First-principles data

| compound | symmetry | functional | total spin moment per formula unit [μB] |
|---|---|---|---|
| tetragonal Cu₆TaO₈ | I422, no. 97 | r2SCAN | 0.00 |